Br5 Co1 K1 Sr1 in C2/c, no. 15; r²SCAN+U+rVV10; V_zz at the K nucleus 1.87 ×10²¹ V/m²; quadrupole asymmetry parameter for potassium 0.56; modulus of the potassium nuclear quadrupole coupling e²Qq/h 2.73 MHz; highest K NQR frequency 1.44 MHz; V_zz at the Sr nucleus -5.55 ×10²¹ V/m²; quadrupole asymmetry parameter for strontium 0.24
Au2 Sn1 Te3 in Imm2, no. 44; r²SCAN+rVV10; V_zz at the Sn nucleus -8.08 ×10²¹ V/m²; quadrupole asymmetry parameter for tin 0.79
LaAg3(CN)6·3H2O in P63/mcm, no. 193; r²SCAN+rVV10; V_zz at the Ag nucleus -32.3 ×10²¹ V/m²; quadrupole asymmetry parameter for silver 0.01; V_zz at the La nucleus 2.11 ×10²¹ V/m²; quadrupole asymmetry parameter for lanthanum 0.00; modulus of the lanthanum nuclear quadrupole coupling e²Qq/h 10.5 MHz; highest La NQR frequency 2.26 MHz
Ag3 Ga3 In1 in P63/mmc, no. 194; r²SCAN; V_zz at the Ga nucleus -3.91 ×10²¹ V/m²; quadrupole asymmetry parameter for gallium 0.52; modulus of the gallium nuclear quadrupole coupling e²Qq/h 16.1 MHz; highest Ga NQR frequency 8.43 MHz